Computed values

1. triclinic MgS2O7 [P-1, no. 2]: GGA-PBE conventional cell volume 284.8 Å³, number of atoms in the cell 20
2. monoclinic HfSiO4 [P2_1/c, no. 14]: GGA-PBE conventional cell volume (12 atoms) 123.1 Å³, volume per atom 10.25 Å³
3. monoclinic MoWPt4 [C2/m, no. 12]: PET-MAD-S 1.6 (machine-learned potential) cell volume 182.1 Å³, number of formula units Z 2
4. cubic UO2 [Fm-3m, no. 225]: r2SCAN0 cell volume (12 atoms) 162.8 Å³
5. orthorhombic ordered Ga0.75In0.25P0.75Sb0.25 [Pmm2, no. 25]: DFT-LDA unit cell volume 181.3 Å³, number of atoms in the cell 8
6. orthorhombic ordered V5Ge1.5Si1.5 [Fmm2, no. 42]: GGA-PBE volume of the conventional unit cell 865.3 Å³, number of atoms in the cell 64
7. rhombohedral IrCo2PdGa4 [R-3m, no. 166]: MACE-MPA-0 (machine-learned potential) cell volume V (hexagonal axes) 321.2 Å³, number of formula units Z 3
8. tetragonal YCuAuGa2 [P4/nmm, no. 129]: r²SCAN cell volume (Z = 2) 180.3 Å³
9. tetragonal Rb2UO4 [I4/mmm, no. 139]: revTPSS conventional cell volume (14 atoms) 269.0 Å³
10. tetragonal Co3Pt4Cu [P4/mmm, no. 123]: r²SCAN volume of the conventional unit cell (Z = 1) 107.0 Å³, volume per atom 13.37 Å³
11. cubic antiperovskite Ca3GeO [Pm-3m, no. 221]: SCAN volume of the conventional unit cell (5 atoms) 104.1 Å³
12. MnPtNi4 [P2/m]: GGA-PBEsol unit cell volume 69.33 Å³, number of formula units Z 1
13. L10 TaIr: PBEsol+SOC unit cell volume 31.22 Å³, number of formula units Z 1
14. Cs2PtAs2 [Cmcm]: r²SCAN unit-cell volume 690.8 Å³, number of atoms in the cell 20, volume per atom 34.54 Å³
15. monoclinic TaWS5 [C2/c, no. 15]: GGA-PBEsol volume of the conventional unit cell (Z = 4) 588.4 Å³, volume per atom 21.02 Å³
16. UAl4 [Imma]: r²SCAN cell volume V (20 atoms) 380.2 Å³, volume per atom 19.01 Å³